Computed values

Calculations on TiTeSe4 (P2/m) with r²SCAN+rVV10 yield an effective mass of holes at 4° to the c-axis of 0.10 m_e, a hole eff. mass (b direction) of 0.28 m_e and an effective mass of holes at 4° to the bc-plane normal of 0.71 m_e.